DFT results

Mg$_{17}$InAl$_{11}$ (Cm) by r²SCAN → density 2.36 g/cm³, energy above competing phases 9 meV/atom, cohesive energy 2.47 eV/atom, states at Fermi level 0.31 per eV per atom
Cs$_{2}$CaF$_{4}$ (I4/mmm) by r²SCAN → density 4.23 g/cm³, energy above competing phases -2 meV/atom, cohesive energy 4.49 eV/atom
Pd$_{5}$SnSe$_{2}$ (I4/mmm) by r2SCAN+rVV10 → density 9.32 g/cm³, energy above competing phases 31 meV/atom, cohesive energy 4.31 eV/atom, states at Fermi level 0.35 per eV per atom
MoGa2Si (P4/nmm) by r²SCAN → density 6.27 g/cm³, energy above competing phases 151 meV/atom, cohesive energy 4.13 eV/atom, states at Fermi level 0.30 per eV per atom
CsRh$_{6}$Al$_{4}$Bi$_{2}$ (P4/mmm) by r²SCAN → density 8.35 g/cm³, cohesive energy 4.84 eV/atom, states at Fermi level 0.342 per eV per atom
Mg$_{2}$CoIr$_{5}$B$_{2}$ (P4/mbm) by r²SCAN → density 14.17 g/cm³, energy above competing phases -35 meV/atom, cohesive energy 6.03 eV/atom, states at Fermi level 0.35 per eV per atom
InGa$_{2}$AlAs$_{4}$ (Amm2) by r²SCAN → density 4.990 g/cm³, mean distance to the nearest neighbour 2.477 Å, lattice constant a 4.086 Å, lattice constant b 8.171 Å, lattice constant c 11.58 Å, mean distance from As to its 4 nearest neighbours 2.505 Å
C$_{20}$H$_{2}$O$_{10}$N$_{20}$Se$_{18}$ (P$\bar{1}$) by r2SCAN+D4 → density 3.06 g/cm³, energy above competing phases 499 meV/atom
W$_{2}$Mn$_{4}$Fe$_{8}$Si$_{4}$Bi$_{5}$ (Cmmm) by r²SCAN → density 9.53 g/cm³, cohesive energy 4.07 eV/atom, states at Fermi level 0.481 per eV per atom
Y2Se3 (Fddd) by r2SCAN+rVV10 → density 4.82 g/cm³, energy above competing phases -69 meV/atom, cohesive energy 5.55 eV/atom [experiment: density 5.13 g/cm³]
Fe$_{2}$Pt$_{3}$ (Fdd2) by r²SCAN → density 16 g/cm³
ordered InAs$_{0.25}$P$_{0.75}$ (P6$_{3}$mc) by r2SCAN+rVV10 → density 4.98 g/cm³, energy above competing phases 8 meV/atom, cohesive energy 3.38 eV/atom
K$_{3}$CaY$_{3}$Te$_{7}$ (P3m1) by r²SCAN → density 4.38 g/cm³, energy above competing phases 38 meV/atom, cohesive energy 4.02 eV/atom
Ag2Au2In (C2/c) by r²SCAN → density 13.24 g/cm³, energy above competing phases 20 meV/atom, cohesive energy 3.13 eV/atom, states at Fermi level 0.29 per eV per atom
K$_{4}$ZnO$_{3}$ (Cc) by r²SCAN → density 2.81 g/cm³, energy above competing phases 28 meV/atom, cohesive energy 3.03 eV/atom
InGeTe3 (R-3) by r2SCAN+rVV10 → density 5.95 g/cm³, cohesive energy 3.11 eV/atom
Bi(TeO$_{3}$)Cl (Pnma) by r2SCAN+D4 → density 6.31 g/cm³, energy above competing phases 34 meV/atom
V$_{4}$CoGaC$_{2}$ (P$\bar{6}$m2) by r²SCAN → density 6.56 g/cm³
MnPd$_{4}$ (Cmmm) by r²SCAN → density 10.74 g/cm³, energy above competing phases -2 meV/atom, cohesive energy 4.23 eV/atom, states at Fermi level 0.76 per eV per atom
amorphous Si66Ca22Y12 oxide by r2SCAN+rVV10 (remark: a learned potential made the glass) → density 2.884 g/cm³, Young's modulus 71.616 GPa, mean coordination of the cations 4.661, mean bond length 1.940 Å, formation energy -3.182 eV/atom
Cs$_{4}$MgCdGe$_{2}$ (C2/m) by r²SCAN → density 4.013 g/cm³, mean distance to the nearest neighbour 3.275 Å, lattice constant a 8.574 Å, lattice constant b 11.78 Å, lattice constant c 6.666 Å, β of the conventional cell 90.09 °
dititanium carbide (R$\bar{3}$m) by r²SCAN → density 4.521 g/cm³, mean distance to the nearest neighbour 2.109 Å, lattice constant a 3.078 Å, lattice constant c 14.47 Å, shortest distance from Ti to another atom 2.109 Å
GdBi$_{3}$O$_{6}$ (P$\bar{1}$) by r2SCAN+rVV10 → density 8.55 g/cm³, energy above competing phases 29 meV/atom, cohesive energy 4.85 eV/atom
B2 CoGa (Pm-3m), no spin by r²SCAN → density 9.29 g/cm³, cohesive energy 3.94 eV/atom, states at Fermi level 0.48 per eV per atom
Sr7ZnAl16Si16O64 (P1) by LDA → density 3.13 g/cm³, energy above competing phases 33 meV/atom
AgHg2GaTe4 (I-42m) by r2SCAN+rVV10 → density 6.96 g/cm³, energy above competing phases 2 meV/atom, cohesive energy 2.42 eV/atom
ZrNbWO6(AsO4) (P2) by r2SCAN+rVV10 → density 5.39 g/cm³, energy above competing phases 99 meV/atom, cohesive energy 6.22 eV/atom
NbRhGe (F-43m), +1% uniaxial strain along [110] by r²SCAN → density 8.471 g/cm³, mean distance to the nearest neighbour 2.569 Å, shortest distance from Ge to its first shell of neighbours 2.571 Å, longest distance from Ge to its first shell of neighbours 2.581 Å, mean transverse strain -0.305 %
GaPdLaGe2 (I-4m2) by r²SCAN → density 7.68 g/cm³
K$_{2}$Pb$_{2}$Se$_{3}$ (C2/c) by r2SCAN+rVV10 → density 5.25 g/cm³, energy above competing phases 50 meV/atom, cohesive energy 3.24 eV/atom
Ca$_{2}$Al$_{4}$SnGe (Cmmm) by r²SCAN → density 3.765 g/cm³, mean distance to the nearest neighbour 3.027 Å, lattice constant a 8.595 Å, lattice constant c 4.307 Å, mean distance from Al to its 12 nearest neighbours 3.095 Å
amorphous 66.7SiO$_{2}$-25.8GeO$_{2}$-7.5B$_{2}$O$_{3}$ (mol%) by r2SCAN+rVV10 (remark: a learned potential made the glass) → density 2.564 g/cm³, Young's modulus 54.839 GPa, mean coordination of the cations 3.877, mean bond length 1.625 Å, formation energy -2.596 eV/atom